Rb2TiF5 (Immm) by MACE-MPA-0 (machine-learned potential) => conventional cell volume (Z = 2) 310.9 Å³
Co₃NbV₂ (P4/mmm, No. 123) by HSEsol (remark: doubtful: it relaxed to a cell whose proportions differ from the given one's by over 8%) => conventional cell volume 76.31 Å³, number of formula units Z 1
HgYRbCl₆ (P-31c, No. 163) by r²SCAN+rVV10 => conventional cell volume 573.8 Å³, number of atoms in the cell 18
RbGeBr₂I (P4/mmm, No. 123) by PBE+D3(BJ) => conventional cell volume 176.9 Å³, number of atoms in the cell 5